DFT results

## Cd4 Mg2 Se5 Te1 [P3m1, no. 156]
DFT (PBEsol) results
shear modulus (Hill average): 14.19 GPa
Young's modulus (Hill average): 38.72 GPa
elastic constant C11: 68.61 GPa
elastic constant C12: 40.64 GPa
elastic constant C13: 34.21 GPa

## double perovskite Ba₂ScSbO₆
DFT (PBEsol) results
shear modulus (Hill average): 97.55 GPa
Young's modulus (Hill average): 241.3 GPa
elastic constant C11: 284.9 GPa
elastic constant C12: 86.67 GPa
elastic constant C44: 96.52 GPa